Simulation summary

crystal & symmetry & system & theory & E_vac − E_VBM [eV] \\
\hline
Na3GeTe3 & P21/c & (010) surface, ending in Na over Te and Na, from the bulk band edges & r2SCAN+rVV10 & 4.52 \\